With r2SCAN+U+rVV10, we obtain for Cs2GaTiCl6 (Immm) a mean Bader charge (Cs) of 0.89 e, a mean Bader charge (Ga) of 0.79 e, a mean Bader charge (Ti) of 1.91 e and a mean Bader charge (Cl) of -0.75 e. Calculations on hexagonal BaAu₄Zn₆ (P-6m2) with r2SCAN yield a mean Bader charge (Ba) of 1.31 e, a mean Bader charge (Au) of -0.91 e and a mean Bader charge (Zn) of 0.39 e. Calculations on tetragonal Mn₄Ni₁₅In (P4/mmm) with r2SCAN yield a mean Bader charge (Mn) of 0.68 e, a mean Bader charge (Ni) of -0.22 e and a mean Bader charge (In) of 0.53 e. With r2SCAN, we obtain for monoclinic LaAg₂F₆ (C2/m) a mean Bader charge (Ag) of 1.05 e, a mean Bader charge (La) of 2.39 e and a mean Bader charge (F) of -0.75 e. With r2SCAN, we obtain for tetragonal Sr₂Ag (I4/mcm) a mean Bader charge (Sr) of 0.93 e and a mean Bader charge (Ag) of -1.87 e. Calculations on monoclinic Co₂Ta₄Se₁₃ (C2/m) with r2SCAN+rVV10 yield a mean Bader charge (Co) of 0.24 e, a mean Bader charge (Ta) of 1.74 e and a mean Bader charge (Se) of -0.57 e. With r2SCAN, we obtain for rhombohedral Ba₂Pd₆InAs (R-3m) a mean Bader charge (Ba) of 1.35 e, a mean Bader charge (Pd) of -0.50 e, a mean Bader charge (In) of 0.44 e and a mean Bader charge (As) of -0.17 e. With r2SCAN+rVV10, we obtain for C3H6LiO7P (P-1) a mean Bader charge (Li) of 0.91 e, a mean Bader charge (H) of 0.47 e, a mean Bader charge (C) of 0.73 e, a mean Bader charge (P) of 3.87 e and a mean Bader charge (O) of -1.40 e.